{"formula": "BaSrH3Br", "sg": "C2/m, No. 12", "xc": "r2SCAN meta-GGA", "formation energy [eV/atom]": -1.17}
{"formula": "Fr2KCuF6", "sg": "Fm-3m, No. 225", "xc": "r2SCAN meta-GGA", "formation energy [eV/atom]": -2.56}
{"formula": "ScFeBC", "sg": "P4/nmm", "xc": "r2SCAN meta-GGA", "formation energy [eV/atom]": -0.46}
{"formula": "Mo3RhAl4", "sg": "Cmmm", "xc": "DFT-LDA", "formation energy [eV/atom]": -0.30}
{"formula": "Nb4Al2C", "sg": "Fd-3m, No. 227", "xc": "r2SCAN meta-GGA", "formation energy [eV/atom]": -0.43}
{"formula": "Nb6Ru5Pt", "sg": "C2/m, No. 12", "xc": "r2SCAN meta-GGA", "formation energy [eV/atom]": -0.31}
{"formula": "CuInTe2", "sg": "Pmn21", "xc": "r²SCAN+D3(BJ)", "formation energy [eV/atom]": -0.28, "experiment": "CuInTe2 (I-42d): formation enthalpy -107.1 kJ/mol, or -0.2775 eV/atom"}
{"formula": "H3PO4", "sg": "P21/c, No. 14", "xc": "revPBE+D3", "formation energy [eV/atom]": -1.45, "experiment": "formation enthalpy -1284.4 kJ/mol (298 K)"}
{"formula": "Ba2PbScTi2O9", "sg": "P-3m1", "xc": "DFT-LDA", "formation energy [eV/atom]": -3.12}
{"formula": "USn", "sg": "Pm-3m, No. 221", "xc": "DFT (PBEsol)", "formation energy [eV/atom]": 0.27}
{"formula": "Sc6NiSe2", "sg": "P-62m, No. 189", "xc": "r2SCAN meta-GGA", "formation energy [eV/atom]": -0.87}
{"formula": "PrNdNb2O8", "sg": "I-4, No. 82", "xc": "r2SCAN meta-GGA", "formation energy [eV/atom]": -3.39}
{"formula": "VO", "sg": "Pmmn, No. 59", "xc": "r2SCAN meta-GGA", "formation energy [eV/atom]": -2.23, "experiment": "VO (face-centred cubic, Fm-3m): formation enthalpy -431.8 kJ/mol, or -2.238 eV/atom (298 K)"}
{"formula": "V2ZnC", "sg": "R3m, No. 160", "xc": "r2SCAN meta-GGA", "formation energy [eV/atom]": -0.41}
{"formula": "YScGe2", "sg": "Amm2, No. 38", "xc": "r²SCAN+rVV10", "formation energy [eV/atom]": -0.93}
{"formula": "In2Sn2S5", "sg": "C2/m, No. 12", "xc": "r²SCAN+rVV10", "formation energy [eV/atom]": -0.58}